PBEsol+DMFT predicts that the (100) surface of ZrCo2As2 [P4/nmm] (7.9 Å film) has an electronic specific-heat coefficient γ of 16.145 mJ/(mol K²).

r2SCAN predicts that Sc2IrPdAl4 [#38] has a hull distance of 40 meV per atom, an atomization energy per atom of 5.06 eV per atom, a density of states at the Fermi energy of 0.53 per eV per atom, an unrenormalised electronic heat capacity coefficient of 10.08 mJ/(mol K²), a crystal density of 5.98 g/cm^3 and a DFT+SOC formation energy of -0.856 eV per atom.

PBEsol+DMFT predicts that MoBr6 [#148] (at 8 GPa) has an electronic specific-heat coefficient γ of 1.701 mJ/(mol K²).

r2SCAN gives MnFe6Al [Cmmm] a hull distance of 71 meV per atom, an atomization energy per atom of 4.38 eV per atom, a density of states at the Fermi energy of 0.46 per eV per atom, an unrenormalised electronic heat capacity coefficient of 8.64 mJ/(mol K²) and a crystal density of 7.24 g/cm^3.

r2SCAN+rVV10 predicts that amorphous Ge14As8Sb14Te64 (remark: a learned potential made the glass) has a phonon entropy at 300 K of 5.83 k_B per atom and a zero-point energy (ZPE) of 18.9 meV per atom.

PBEsol+DMFT gives Sc3RuRh2Ga3 [P-62m] an electronic specific-heat coefficient γ of 17.973 mJ/(mol K²).

PBEsol gives Sc4P3Se [#221] a lowest zone-center optical phonon frequency (negative if imaginary) of 118.2 cm⁻¹, an average linear thermal expansion coefficient at 300 K of 10.16 10⁻⁶/K, a macroscopic Grüneisen parameter at 300 K of 1.554, a heat capacity C_p at 300 K of 182.88 J/(mol K) and a S(298.15 K) of 199.92 J/(mol K).

r2SCAN predicts that tetragonal dimagnesium cobalt pentahydride (Mg2CoH5) has a vibrational entropy at 50 K of 3.2 J/(mol K), a vibrational entropy at 100 K of 19.2 J/(mol K), a vibrational entropy at 200 K of 59.2 J/(mol K), a vibrational entropy at 298 K of 94.4 J/(mol K), a vibrational entropy at 600 K of 181.6 J/(mol K) and a vibrational entropy at 1000 K of 263.2 J/(mol K).

PBEsol+DMFT gives the (010) surface of PtNi2Ag3O6 [C2/m] (9.0 Å film) an electronic specific-heat coefficient γ of 29.78 mJ/(mol K²).

r2SCAN gives TaNi2Pt [#63] a hull distance of 25 meV per atom, an atomization energy per atom of 6.25 eV per atom, a density of states at the Fermi energy of 0.49 per eV per atom, an unrenormalised electronic heat capacity coefficient of 4.60 mJ/(mol K²), a crystal density of 15.45 g/cm^3 and a DFT+SOC formation energy of -0.514 eV per atom.

PBEsol+DMFT gives Ni3Te2 [#63] an electronic specific-heat coefficient γ of 11.010 mJ/(mol K²).

r2SCAN, quasi-harmonic to first order, at constant pressure, with the electrons' part, if any gives CaCo2O4 [#62] a heat capacity at constant pressure at 300 K (r2SCAN) of 126.0 J/(mol K).

r2SCAN gives PrEr3S6 [#11] a vibrational entropy at 50 K of 34 J/(mol K), a vibrational entropy at 100 K of 106 J/(mol K), a vibrational entropy at 200 K of 231 J/(mol K), a vibrational entropy at 298 K of 320 J/(mol K), a vibrational entropy at 600 K of 487 J/(mol K) and a vibrational entropy at 1000 K of 613 J/(mol K).

PET-OMAD-S (machine-learned potential) gives tripotassium arsenide (K3As) [#194] a S(298.15 K) of 196.36 J/(mol K).

r2SCAN+rVV10, harmonic, at constant volume gives Ac4N3 [#166] a lattice specific heat at 298 K in the harmonic approximation (r2SCAN) of 162.4 J/(mol K).

r2SCAN+rVV10 gives amorphous (Al2O3)0.483(Sc2O3)0.183(SiO2)0.333 (remark: a learned potential made the glass) a phonon entropy at 300 K of 1.71 k_B per atom and a zero-point energy (ZPE) of 89.8 meV per atom.